{"compound": "VNi2Ga contact on Ge(110)", "method": "r2SCAN with HSE06 band edges", "remark": "this method failed its lab check", "electron Schottky barrier [eV]": 0.39, "hole Schottky barrier [eV]": 0.27}
{"compound": "ScGaO3", "space_group": "C2/m, #12", "method": "r2SCAN with independent particles and HSE06's gap, at 589 nm", "refractive-index anisotropy Δn at 589 nm (when below the direct energy gap)": 0.069, "refractive index at 589 nm (for photon energies below the direct gap)": 1.92}